Simulation summary

When MnPdAs in Pm is calculated with r2SCAN, the energy above the ground-state hull is 93 meV per atom, the cohesive energy is 3.76 eV per atom, the density of states at the Fermi level is 0.32 per eV per atom, the band-structure Sommerfeld coefficient γ_band is 2.25 mJ/(mol K²) and the density is 8.28 g/cm³.
We ran PBEsol+DMFT on NbSi2Ta2Zr in I4mm and found that its electronic specific heat coefficient is 4.896 mJ/(mol K²).
We ran r2SCAN on double perovskite GdNbO6Sr2 and found that its lattice vibrational entropy at 50 K is 20 J/(mol K), its lattice vibrational entropy at 100 K is 70 J/(mol K), its lattice vibrational entropy at 200 K is 166 J/(mol K), its lattice vibrational entropy at 298 K is 243 J/(mol K), its lattice vibrational entropy at 600 K is 399 J/(mol K) and its lattice vibrational entropy at 1000 K is 522 J/(mol K).
We ran r2SCAN on Ag2CaSn2 in C2/m and found that its energy above the ground-state hull is 40 meV per atom, its cohesive energy is 3.17 eV per atom, its density of states at the Fermi level is 0.34 per eV per atom, its band-structure Sommerfeld coefficient γ_band is 4.00 mJ/(mol K²), its density is 6.69 g/cm³ and its E_form (SOC) is -0.300 eV per atom.
We ran r2SCAN on WGe2 in I4/mmm and found that its lattice vibrational entropy at 50 K is 5.4 J/(mol K), its lattice vibrational entropy at 100 K is 26.7 J/(mol K), its lattice vibrational entropy at 200 K is 66.0 J/(mol K), its lattice vibrational entropy at 298 K is 93.3 J/(mol K), its lattice vibrational entropy at 600 K is 143.7 J/(mol K) and its lattice vibrational entropy at 1000 K is 181.5 J/(mol K).
We ran r2SCAN on Cr5Ir in Cmmm and found that its energy above the ground-state hull is 60 meV per atom, its cohesive energy is 4.12 eV per atom, its density of states at the Fermi level is 0.62 per eV per atom, its band-structure Sommerfeld coefficient γ_band is 8.76 mJ/(mol K²), its density is 9.36 g/cm³ and its E_form (SOC) is -0.022 eV per atom.
We ran PBEsol on SrSi2 in P4332 and found that its mean linear thermal expansivity at 300 K is 11.14 10⁻⁶/K, its mean Gruneisen parameter ⟨γ⟩ (300 K) is 1.295, its Cp(300 K) is 68.49 J/(mol K) and its entropy (298.15 K) is 91.86 J/(mol K).
When FeRu2Ti3 in P4/mmm is calculated with r2SCAN, the energy above the ground-state hull is 6 meV per atom, the cohesive energy is 5.85 eV per atom, the density of states at the Fermi level is 0.24 per eV per atom, the band-structure Sommerfeld coefficient γ_band is 3.48 mJ/(mol K²) and the density is 7.94 g/cm³.
When Ni2Pd in P2/m is calculated with PBEsol+DMFT, the electronic specific heat coefficient is 74.55 mJ/(mol K²).
When B4Nb3V3 in Amm2 is calculated with r2SCAN, the energy above the ground-state hull is 30 meV per atom, the cohesive energy is 6.56 eV per atom, the density of states at the Fermi level is 0.33 per eV per atom, the band-structure Sommerfeld coefficient γ_band is 7.7 mJ/(mol K²) and the density is 6.98 g/cm³.
When Hf5S6Ti in P-62m (+2% biaxial strain in the (0001) plane) is calculated with PBEsol+DMFT, the electronic specific heat coefficient is 1.98 mJ/(mol K²).
When ScGa in Cmcm is calculated with r2SCAN, harmonic, at constant volume, the isochoric heat capacity at 298 K from r2SCAN harmonic lattice dynamics is 47.0 J/(mol K).